PbCu3Te2Se2 [Fmm2] by PBEsol → bulk modulus 60 GPa
filled skutterudite PrOs4P12 by r²SCAN → elastic constant (C11) 348 GPa, elastic constant (C12) 107 GPa, elastic constant (C44) 121 GPa
Ba2Pt6AlP [R-3m] by r²SCAN → interband ε2 (3 eV) 13, interband ε2 (5 eV) 5.4
Li4GaTiSi2O8(PO4) [Cc] by r²SCAN → formation energy -2.6 eV/atom
La3Mg3IrAu2 [P-62m] by r²SCAN → electrons per atom (filled shells, Au 5d) 9.6, band centre from the Fermi level (filled shells, Au 5d) -5.12 eV
HfAl4GeSb [Pmm2] by r²SCAN → net magnetic moment 0.0 μB/atom
C6H4F3N [P2_12_12_1] by r2SCAN + SOC → valence spin splitting 0.00 meV, conduction spin splitting 0.00 meV
Zr13Rh2 [P-1] by r²SCAN → volume 22 Å³/atom
double perovskite strontium magnesium molybdate (001) surface [I4/m], MgMoO4 termination above Sr2O2, from the bulk band edges by r²SCAN → surface electron affinity 3.8 eV
Na2GaBSe4 [I-4] by r²SCAN → field gradient Vzz (Ga) 3.49 ×10²¹ V/m², field gradient's asymmetry (Ga) 0.00, quadrupole coupling size (Ga) 14.4 MHz, highest NQR line (Ga) 7.21 MHz, field gradient Vzz (B) 0.20 ×10²¹ V/m², field gradient's asymmetry (B) 0.00
Re2P on Si(001) by r2SCAN with HSE06 band edges (remark: this method failed its lab check) → electron barrier 0.54 eV, hole barrier 0.58 eV
BaSe2O5 (barium diselenite) [P2_1/c] by r²SCAN → highest mode slope 5.3 cm-1/GPa, highest mode Gruneisen parameter 0.23, least Gruneisen parameter of modes from 50 cm-1 -0.05, bulk modulus 38 GPa
YTa2N4 [Cmcm] by r²SCAN → bulk modulus 268 GPa
ZnGeTeO6 [P312] by G0W0 with the Bethe-Salpeter equation (from r2SCAN) → energy of the lowest direct exciton by G0W0 and the Bethe-Salpeter equation 4.46 eV, computed binding energy of the exciton that the optical gap counts 0.27 eV
ScPd2Au6 [C2/m] by r²SCAN → interband ε2 (0.5 eV) 60, interband ε2 (0.75 eV) 43, interband ε2 (1 eV) 33, interband ε2 (1.25 eV) 27, interband ε2 (1.5 eV) 21, interband ε2 (2 eV) 18
BaZnS2 [Pnma], n-type conduction by HSE06 + SOC → Seebeck coefficient at 600 K (doping 1e+18 per cm³) -488 μV/K, Seebeck coefficient at 600 K (doping 1e+19 per cm³) -293 μV/K, Seebeck coefficient at 600 K (doping 1e+20 per cm³) -123 μV/K
Nb4PtC2 [Cmcm] by r²SCAN → states at the Fermi level per eV per atom of its element (Nb 4d) 0.56, states at the Fermi level per eV per atom of its element (Pt 5d) 0.35, states at the Fermi level per eV per atom of its element (C 2p) 0.083
LaZn3 [R-3m] by r²SCAN → electrons per atom (filled shells, La 5d) 3.0, band centre from the Fermi level (filled shells, La 5d) -1.92 eV, electrons per atom (filled shells, La 4f) 0.2, band centre from the Fermi level (filled shells, La 4f) -1.19 eV, electrons per atom (filled shells, Zn 3d) 10, band centre from the Fermi level (filled shells, Zn 3d) -7.36 eV
Nb2PdCu [P4/mmm] by r²SCAN → elastic constant (C11) 222 GPa, elastic constant (C12) 208 GPa, elastic constant (C13) 135 GPa, elastic constant (C33) 295 GPa, elastic constant (C44) 107 GPa, elastic constant (C66) 109 GPa
Ca2P2S6 [P2_1/c], hydrogen in an interstitial position by DD-RSH-CAM (remark: further charges may be stable) → transition level above valence band (+1/-1) 2.80 eV, transition level below conduction band (+1/-1) 2.12 eV
MgLi2SiS4 [I-42m] by MACE-MPA-0 (machine-learned potential) (remark: without LO-TO splitting) → highest zone-center phonon frequency 495 cm-1
wurtzite ZnSe [P63mc], (21-30) surface, ending in ZnSe over ZnSe, from the bulk band edges by HSE06 → surface ionization energy 6.2 eV; vs lab value: ZnSe (F-43m): surface ionisation energy 6.7 eV (sum of band gap and electron affinity)
C7H7N5 [P2_1/c] by HSE06 → computed band gap 3.5 eV
CsRbGaAlSe4 [C2] by HSE06 → computed band gap 3.4 eV